Computed values

When triclinic Ga2BaSiSe6 [P1, No. 1] (for T = 300 K) is calculated with r2SCAN+rVV10, the 50% thermal conductivity accumulation frequency is 30 1/cm and the 90% thermal conductivity accumulation frequency is 97 1/cm.

We ran r2SCAN+rVV10 on tetragonal ZnAuBa4 [P4/mmm, No. 123] and found that its magnetisation μ0M is 0.029 T and its degree of spin polarisation at the Fermi energy is 0.0 %.

We ran r2SCAN+rVV10 with HSE06 band edges on KO(111) [Cmce] on a Si2N2O(110) [Cmc21] substrate and found that its VBO (film relative to the substrate) is 1.18 eV and its CBO (film relative to the substrate) is -1.24 eV.

We ran HSE06 on triclinic Ga2Ni8NbTi [P-1, No. 2] (remark: doubtful: the average over energy may be far from the value at the Fermi level itself, and can even change the other way) and found that its DOS within ~0.4 eV of EF is 0.423 states/eV per atom.

When F-43m NiMnSb(110) on Cm ScAl3N4(010) [wurtzite (11-20)] is calculated with r2SCAN+rVV10 (remark: this method failed a lab check: work of separation), the interfacial work of separation is 1.47 J m⁻².

When monoclinic K4Cu3H2As4O16 [P21/c, No. 14] is calculated with r2SCAN+U, the distance to the convex hull is 0.0 meV/atom and the density ρ is 3.73 g/cm^3.

When tetragonal In3TaZr4 [I4/mmm, No. 139] is calculated with r²SCAN, the volume-specific absorption cross-section σ_abs/V of a small sphere in H₂O (400–700 nm) is 12 μm²/μm³ and the volume-specific absorption cross-section σ_abs/V of a small sphere in H₂O (700–1350 nm) is 3.4 μm²/μm³.

We ran r²SCAN on hexagonal ThK2F6 [P-62m, No. 189] and found that its frequency ω of the strongest infrared-active mode is 163 1/cm, its IR intensity of the most intense mode is 605 km/mol, its total IR intensity is 2118 km/mol and its highest longitudinal-optic (LO) polar mode frequency is 440 1/cm.

When Au2BiAs [R-3m] is calculated with r²SCAN, the magnitude of CQ(As) is 12.1 MHz and the highest nuclear quadrupole resonance frequency of arsenic is 6.05 MHz.

When a kagome Sn2Fe3(0001) slab is calculated with r²SCAN, the surface energy σ is 0.94 J m⁻².

We ran r²SCAN on tetragonal Ga3RhSc4 [P4/mmm, No. 123] and found that its unscreened plasma frequency is 3.52 eV, its RMS Fermi velocity is 4.41 ×10⁵ m/s, its ρ0λ product is 19.0 ×10⁻¹⁶ Ω m², its minimum plasma frequency is 3.02 eV, its maximum plasma frequency is 3.74 eV and its ρ0λ along the best axis is 16.4 ×10⁻¹⁶ Ω m².

When Si–Al–O–N glass (26.6 at.% Si, 14.3 at.% Al, 27.8 at.% O and 31.3 at.% N) is calculated with r2SCAN+rVV10 (remark: a learned potential made the glass), the glass-limit thermal conductivity at 300 K from Cahill's formula is 1.4 W/m-K, the high-temperature limit of the Cahill-Pohl minimum thermal conductivity is 2.0 W/m-K, the vL is 8.49 km/s and the shear wave speed is 4.83 km/s.